According to r2SCAN, ordered Sr₀.₅Ca₀.₅ZnGe (#164) has a principal component of the electric field gradient at the strontium site of -0.97 ×10²¹ V/m², an EFG asymmetry (Sr) of 0.00, a Sr NQCC (absolute value) of 7.12 MHz, a highest NQR transition frequency for Sr of 1.19 MHz, a principal component of the electric field gradient at the calcium site of -0.03 ×10²¹ V/m² and a principal component of the electric field gradient at the zinc site of 11.2 ×10²¹ V/m².

According to r2SCAN, La6AsO12 (R-3) has a TC of 59 K, a mean-field transition temperature TMF of 104 K, a θCW of 104 K and a spin wave (SW) bandwidth WSW of 487 meV.

According to r2SCAN+U, wolframite WNiO₄ has an energy separation to the next valence band of the same spin of 0.00 eV.

According to HSE06, GaMnF₃ (#160) has a max. atomic moment of 4.25 μ_B, a saturation magnetization of 0.00 T and a min(E_non-FM) − EFM of -22 meV per magnetic atom.

According to r2SCAN+U, Tl2UI2Br4 (C2/m) has a principal component of the electric field gradient at the thallium site of -4.92 ×10²¹ V/m², an EFG asymmetry (Tl) of 0.48, a principal component of the electric field gradient at the iodine site of 9.13 ×10²¹ V/m², an EFG asymmetry (I) of 0.22, an I NQCC (absolute value) of 152 MHz and a highest NQR transition frequency for I of 45.1 MHz.

According to r2SCAN+rVV10, TlBiSe2 (R-3m) has a ρ of 8.05 g/cc, an energy above the convex hull of competing phases of -48 meV atom⁻¹ and an E_coh of 3.08 eV per atom.

At the r2SCAN level, Mn3Rh4Ga (I4/mmm) shows a 4p orbital population per Ga atom (occupied states) of 2.3 and a band center ε_4p − EF of occupied Ga states of -3.87 eV.

At the r2SCAN level, Ga₂AuLa (#63) (remark: metallic, and in good metals electrons carry most of the heat) shows a bulk-to-shear modulus ratio of 2.12, a longitudinal speed of sound of 4.00 km s⁻¹, a transverse speed of sound of 2.15 km s⁻¹, a Debye sound velocity vD of 2.41 km s⁻¹, a TD of 255 K and a glass limit of κ_lat of 0.59 W/(m·K).

According to r2SCAN+rVV10, UY₂Ca₃As₆ (#12) has a hole effective mass at 15° from [101] of 0.82 mₑ, a m*h,b of 2.5 mₑ and a hole effective mass at 14° from [101̄] of 2.7 mₑ.

According to r2SCAN+rVV10, Cs₂LiCmCl₆ (#225) has a mean atoms-in-molecules (AIM) basin volume for Cs of 37.0 Å3, a mean atoms-in-molecules (AIM) basin volume for Li of 3.7 Å3, a Bader basin volume averaged over Cm sites of 18.6 Å3 and a mean atoms-in-molecules (AIM) basin volume for Cl of 32.0 Å3.

At the r2SCAN+U level, CoNi₂AgF₈ (#65) shows a 4d orbital population per Ag atom (occupied states) of 9.4, an occupied Ag 4d band center relative to the valence band maximum of -2.50 eV, a 3d orbital population per Ni atom (occupied states) of 8.1, an occupied Ni 3d band center relative to the valence band maximum of -2.90 eV, a 3d orbital population per Co atom (occupied states) of 7.0 and an occupied Co 3d band center relative to the valence band maximum of -2.77 eV.

According to MACE-MPA-0 (machine-learned potential), TaMoCo4Al2 (P4/mmm) (+1.5% biaxial strain in the (001) plane) has an energy relative to the unstrained structure of 1.189 meV atom⁻¹ and a mean in-plane stress (negative in compression) of 1.152 GPa.

At the DD-r2SCANH with spin-orbit coupling level, ZnAg₂SiTe₄ (#82) shows a theoretical Eg of 1.42 eV.

At the r2SCAN level, the crystalline Hf₃Ta–amorphous HfSiO₄ interface, interfacial oxygen 7 nm⁻² (remark: a learned potential made the glass; this method failed its lab check) shows an effective workfunction Φ_eff of 3.920 eV.

According to r2SCAN, PdZnSr₂O₅ (#36) has an elastic stiffness C11 of 232 GPa, an elastic stiffness C12 of 47.9 GPa, an elastic stiffness C13 of 50.1 GPa, an elastic stiffness C22 of 139 GPa, an elastic stiffness C23 of 71.2 GPa and an elastic stiffness C33 of 86.8 GPa.

According to r2SCAN+rVV10 with HSE06 band edges, a WSi₂(110) contact to single-layer GeS (remark: the sheet didn't stay whole; this method failed a lab check: a barrier's change between two contacts, against spectra) has an electron injection barrier of 0.899 eV and a hole injection barrier of 1.501 eV.

According to r2SCAN, a neutral vacant As site in ordered GaSb₀.₁₂₅As₀.₈₇₅ (#216) (Wyckoff site 24g, x = 0.0, y = 0.25, z = 0.25, arsenic-rich environment) has a defect formation energy of 3.37 eV.

At the r2SCAN+rVV10 level, amorphous B₄₅H₁₀N₄₅ (ρ = 3.070 g/cm³) (remark: a learned potential made the glass; the glass is under strong stress) shows an average B Born effective charge Z* of 2.05 e, an average H Born effective charge Z* of 0.30 e and an average N Born effective charge Z* of -2.09 e.

According to r2SCAN, NiBe5 (F-43m) has a modulus of rigidity of 164 GPa and a tensile modulus of 361 GPa.

At the r2SCAN and r2SCAN+rVV10 level, Ge₄SiS₆ (#9) shows a highest infrared-active longitudinal optical mode frequency of 557 cm^-1.

According to r2SCAN, ordered BaMg₂In₁.₅Ga₀.₅ (#115) has an imaginary part of the interband dielectric function at 3 eV of 13 and an imaginary part of the interband dielectric function at 5 eV of 3.3.

At the r2SCAN level, SnGa₃Ir₄La₂ (#115) shows a Fermi-level DOS projected onto Sn 5p orbitals (per eV per Sn atom) of 0.58.

According to PBEsol, VCo3 (Pm-3m) has a modulus of rigidity of 171 GPa and a tensile modulus of 427 GPa.

According to r2SCAN, CaY4Au5 (P4/mmm) has an imaginary part of the interband dielectric function at 0.5 eV of 84, an imaginary part of the interband dielectric function at 0.75 eV of 44, an imaginary part of the interband dielectric function at 1 eV of 22, an imaginary part of the interband dielectric function at 1.25 eV of 9.9, an imaginary part of the interband dielectric function at 1.5 eV of 6.4 and an imaginary part of the interband dielectric function at 2 eV of 5.2.

According to r2SCAN, Ir₂TiMg₃ (#227) has a modulus of rigidity of 58.2 GPa, a tensile modulus of 149 GPa, a Poisson coefficient of 0.28, a ρ of 7.99 g/cc, a bulk modulus of 113 GPa and an elastic anisotropy (universal index) of 0.20.

According to r2SCAN, Al₆PtSi₂ (#189) has a Fermi-level DOS projected onto Pt 5d orbitals (per eV per Pt atom) of 0.10, a Fermi-level DOS projected onto Al 3p orbitals (per eV per Al atom) of 0.16 and a Fermi-level DOS projected onto Si 3p orbitals (per eV per Si atom) of 0.10.

At the r2SCAN level, Y2Al3Si4 (Cmce) shows a reflectivity (450 nm) of 62 %, a reflectivity (550 nm) of 64 %, a reflectivity (633 nm) of 64 % and a reflectivity (650 nm) of 64 %.

According to r2SCAN+rVV10, Bi2TeSeI2 (Pm) has a NN Bi–Se separation of 2.83 Å, a NN Bi–Te separation of 3.02 Å and a NN Bi–I separation of 3.25 Å.

According to r2SCAN+rVV10, amorphous Hf64Al18Zr18 oxide (remark: a learned potential made the glass) has a mass density of 7.96 g/cc.

At the r2SCAN level, Cu₂Ni₅V (#139) shows a modulus of rigidity of 90.3 GPa, a tensile modulus of 237 GPa, a Poisson coefficient of 0.31, a ρ of 9.00 g/cc, a bulk modulus of 213 GPa and an elastic anisotropy (universal index) of 1.2.

According to HSE06 + SOC, p-type carriers in CuBiLa₂S₅ (#62) has a thermoelectric power at 300 K and a carrier density of 1e+18 cm⁻³ of 460 μV/K, a thermoelectric power at 300 K and a carrier density of 1e+19 cm⁻³ of 268 μV/K, a thermoelectric power at 300 K and a carrier density of 1e+20 cm⁻³ of 124 μV/K and a thermoelectric power at 300 K and a carrier density of 1e+21 cm⁻³ of 79 μV/K.

At the sX-LDA level, Cd4STe3 (Cm) shows a theoretical lowest direct bandgap of 0.890 eV.